monoclinic TiPdSe4 (P2/m, no. 10); r2SCAN+rVV10; E_above_hull: 65 meV per atom; crystal binding energy relative to isolated atoms: 4.11 eV/atom; density of states at the Fermi energy: 0.26 per eV per atom; γ_bare: 3.60 mJ/(mol K²); mass per unit volume: 5.99 g/cm^3
monoclinic FeSi3 (P21/m, no. 11); DFT (r2SCAN); E_above_hull: 127 meV per atom; crystal binding energy relative to isolated atoms: 4.75 eV/atom; density of states at the Fermi energy: 0.13 per eV per atom; γ_bare: 1.24 mJ/(mol K²); mass per unit volume: 4.27 g/cm^3
tetragonal IrFe2Cr (I-4m2, no. 119); DFT (r2SCAN); E_above_hull: 62 meV per atom; crystal binding energy relative to isolated atoms: 5.07 eV/atom; density of states at the Fermi energy: 0.58 per eV per atom; γ_bare: 5.48 mJ/(mol K²); mass per unit volume: 11.39 g/cm^3; formation energy per atom including spin-orbit coupling: -0.087 eV/atom
orthorhombic Co2MnSc2 (Immm, no. 71); DFT (r2SCAN); E_above_hull: 87 meV per atom; crystal binding energy relative to isolated atoms: 4.32 eV/atom; density of states at the Fermi energy: 0.71 per eV per atom; γ_bare: 8.35 mJ/(mol K²); mass per unit volume: 5.49 g/cm^3